Calculated properties

At the r2SCAN+rVV10 level, CuNbCO$_{5}$ [C2/c, no. 15] shows a cell volume V of 1368 Å³ and a number of atoms in the cell of 128. According to DFT (PBE), ordered ZnS$_{0.5}$Se$_{0.5}$ [R-3m, no. 166] has a cell volume (hexagonal axes, 12 atoms) of 214.8 Å³. According to HSE06+D3(BJ), Y$_{2}$CBr$_{2}$ [R-3m, no. 166] has a unit cell volume (hexagonal axes) of 339.1 Å³ and a number of atoms in the cell of 15. At the PBE+U level, Cr$_{7}$CdO$_{12}$ [Im-3, no. 204] shows a unit cell volume of 418.0 Å³ and a number of atoms in the cell of 40. At the HSE03 level, ScPt$_{2}$Sn [Cmcm, no. 63] shows a conventional cell volume (Z = 4) of 296.4 Å³ and a volume per atom of 18.52 Å³. At the r2SCAN meta-GGA level, K2NiF4-type Ba$_{2}$RuO$_{4}$ shows a cell volume V of 216.7 Å³ and a number of formula units Z of 2. At the PET-OMat-S (machine-learned potential) level, Sc$_{2}$CoFeO$_{6}$ [R3, no. 146] shows a unit cell volume (hexagonal axes, Z = 3) of 319.6 Å³. At the r2SCAN meta-GGA level, AgIn$_{5}$Hf$_{2}$(BO$_{3}$)$_{8}$ [P-1, no. 2] shows a volume of the conventional unit cell (Z = 1) of 427.6 Å³ and a volume per atom of 10.69 Å³. At the r2SCAN meta-GGA level, MoReN [P6$_{3}$mc, no. 186] shows a unit cell volume (6 atoms) of 69.90 Å³. According to r2SCAN+rVV10, ordered IrI2.5Br0.5 [Cm] has a cell volume V of 509.6 Å³ and a number of atoms in the cell of 16. According to SevenNet-l3i5+D3(BJ) (machine-learned potential), GaSF [Amm2, no. 38] (remark: doubtful: it relaxed to a cell whose proportions differ from the given one's by over 8%) has a unit cell volume (6 atoms) of 108.9 Å³. At the PET-OMAD-S+D3(BJ) (machine-learned potential) level, ordered ZnCl$_{1.5}$Br$_{0.5}$ [P-6m2, no. 187] shows a unit cell volume (6 atoms) of 142.1 Å³. According to optB88-vdW, WReSe$_{4}$ [P2$_{1}$/m, no. 11] has a unit cell volume (Z = 2) of 260.7 Å³. According to r2SCAN meta-GGA, Ca$_{2}$PdCu [P2$_{1}$/m, no. 11] has a unit cell volume (Z = 2) of 187.9 Å³. At the PET-OMat-S (machine-learned potential) level, MgCd$_{5}$S$_{6}$ [Cm, no. 8] shows a unit-cell volume of 615.4 Å³ and a number of formula units Z of 2. According to N12, YGe$_{3}$ [Cmcm, no. 63] has a conventional cell volume of 312.6 Å³, a number of formula units Z of 4 and a volume per atom of 19.54 Å³.